{"formula": "Cd1 Cl4 Na2", "sg": "Cmmm, no. 65", "xc": "HISS+SOC", "theoretical energy gap [eV]": 6.0}
{"formula": "F8 Ni2 Pd1", "sg": "C2/m, no. 12", "case": "at 300 K", "xc": "r²SCAN+U", "median MFP of heat-carrying phonons [nm]": 34, "median velocity of the phonons responsible for heat conduction [km s⁻¹]": 2.6, "median lifetime of heat-carrying phonons [ps]": 11}
{"formula": "KIrF6", "sg": "R-3", "case": "(01-12) surface, ending in F over F", "xc": "r²SCAN", "perpendicular relaxation of the outermost fluorine atoms away from the slab's central plane [Å]": -0.06}
{"formula": "Mg2 Mn1 O6 W1", "sg": "P21/c, no. 14", "case": "spins alternating (001) planes", "xc": "N12-SX", "theoretical minimum direct band gap [eV]": 1.820, "largest on-site spin moment [μ_B]": 4.429}
{"formula": "ordered Mg0.2Cd0.8Te", "sg": "R3m, no. 160", "xc": "r²SCAN+rVV10", "electron effective mass for density of states calculations [m0]": 0.11, "effective density of states in the conduction band at 300 K [per cm³]": 9.8e+17, "energy difference between the first and second conduction bands [eV]": 0.84, "hole eff. mass [m0]": 0.88, "hole density-of-states effective mass [m0]": 1.6, "N_v at 300 K [per cm³]": 5.1e+19}
{"formula": "Ba2Ta2O7", "sg": "Imma", "xc": "r²SCAN", "ρ_calc [g/cm^3]": 7.62, "energy relative to competing phases [meV/atom]": 52, "cohesive energy of the solid [eV/atom]": 6.88}
{"formula": "Co3 Ir3 Mo2", "sg": "P-6m2, no. 187", "xc": "r²SCAN", "DOS at the Fermi level [per eV per atom]": 0.44}
{"formula": "SrMo6Se4S4", "sg": "P1", "xc": "r²SCAN", "DOS at the Fermi level [per eV per atom]": 0.20}
{"formula": "F3 In1 Sn1", "sg": "Cm, no. 8", "case": "(201) surface", "xc": "r²SCAN+rVV10", "specific surface energy [J m-2]": 0.3}
{"formula": "Rb2UO2Cl4·2H2O", "sg": "P-1, no. 2", "case": "(1-10) surface, terminated by O over H", "xc": "r²SCAN", "mean tensile surface stress (τ_11 + τ_22)/2 [N/m]": 0.0}
{"formula": "trifluoroborane", "sg": "P21/c, no. 14", "xc": "r²SCAN+rVV10", "bulk/shear modulus ratio": 2.24, "v_l [km s⁻¹]": 2.78, "sound velocity v_T (shear mode) [km s⁻¹]": 1.47, "average speed of sound [km s⁻¹]": 1.64, "Θ_D [K]": 211, "κ_min [W m-1 K-1]": 0.59}
{"formula": "ilmenite-type TiSnO3", "case": "vacant titanium site (VTi)", "xc": "r²SCAN+rVV10 with HSE06 band edges", "remark": "further charges may be stable", "charge-state transition level (0/−1) referenced to the VBM [eV]": 0.01, "charge-state transition level (0/−1) under the CBM [eV]": 1.88, "charge-state transition level (−1/−2) referenced to the VBM [eV]": 0.06, "charge-state transition level (−1/−2) under the CBM [eV]": 1.83, "charge-state transition level (−2/−3) referenced to the VBM [eV]": 0.13, "charge-state transition level (−2/−3) under the CBM [eV]": 1.76}
{"formula": "Hg1 Ni2 Sc3", "sg": "P4/mmm, no. 123", "xc": "HSE12s", "theoretical energy gap [eV]": 0.0}
{"formula": "Ba1 O5 Zr2", "sg": "C2/m, no. 12", "case": "p-type carriers", "xc": "r²SCAN + spin-orbit coupling", "S (900 K, doping 1e+18 cm⁻³) [uV/K]": 774, "S (900 K, doping 1e+19 cm⁻³) [uV/K]": 576, "S (900 K, doping 1e+20 cm⁻³) [uV/K]": 378, "S (900 K, doping 1e+21 cm⁻³) [uV/K]": 190}
{"formula": "As3 Cu1 Zr2", "sg": "P-4m2, no. 115", "xc": "GGA-PBEsol", "lowest optical phonon frequency at Γ (imaginary shown as negative) [cm^-1]": 69.11}
{"formula": "Cs3CePa3Se8", "sg": "R-3m", "xc": "r²SCAN+rVV10", "DOS at the Fermi level [per eV per atom]": 0.51}
{"formula": "HP-bismuth trioxide", "case": "(10-11) surface", "xc": "r²SCAN+rVV10", "specific surface energy [J m-2]": 0.6}
{"formula": "Br8 La1 Na1 Pb2", "sg": "P2/m, no. 10", "xc": "r²SCAN+rVV10 shifted to the HSE06 gap", "threshold energy for direct absorption of 1 per micrometer [eV]": 4.15, "theoretical onset–gap separation (E_onset − E_gap) [eV]": 0.13, "threshold energy for direct absorption of 10 per micrometer [eV]": 4.38, "direct optical absorption coefficient α at λ = 589 nm [per μm]": 0.00, "theoretical maximum power conversion efficiency of a 0.5 μm thick solar cell from direct absorption [%]": 0.0}
{"formula": "Li3CoMn2O6", "sg": "C2", "xc": "r²SCAN+U", "maximum spin moment within an atomic sphere [μ_B]": 3.34}
{"formula": "lacunar spinel V4GeSe8", "sg": "F-43m", "case": "(001) surface, 10.0 Å film", "xc": "r²SCAN", "near-Fermi-level density of states (DOS, window half-width ≈ 0.2 eV) [states/eV per atom]": 0.455, "near-E_F spin polarization [%]": 43.87}
{"formula": "RhPtSb4", "sg": "P21/c", "xc": "r²SCAN", "Rh 4d orbital occupancy per atom": 8.5, "occupied Rh 4d band centre relative to E_F [eV]": -2.39, "Pt 5d orbital occupancy per atom": 9.0, "occupied Pt 5d band centre relative to E_F [eV]": -3.58, "Sb 5s orbital occupancy per atom": 1.7, "occupied Sb 5s band centre relative to E_F [eV]": -9.09}
{"formula": "Mn1 Ni1 P2", "sg": "Pmn21, no. 31", "xc": "r²SCAN", "NN Mn–P separation [Å]": 2.26, "NN Ni–P separation [Å]": 2.27}
{"formula": "wurtzite magnesium selenide", "case": "-3% biaxial strain in the (10-10) plane", "xc": "GGA-PBEsol", "lowest optical phonon frequency at Γ (imaginary shown as negative) [cm^-1]": 50.78}
{"formula": "Al1 Ga2 Mg6", "sg": "C2/m, no. 12", "xc": "r²SCAN", "V_zz at the Ga nucleus [×10²¹ V/m²]": 0.70, "Ga quadrupolar asymmetry parameter η_Q": 0.51, "absolute value of the nuclear quadrupole coupling constant of gallium [MHz]": 2.90, "highest ν_NQR(Ga) [MHz]": 1.51, "V_zz at the Al nucleus [×10²¹ V/m²]": -1.59, "Al quadrupolar asymmetry parameter η_Q": 0.27}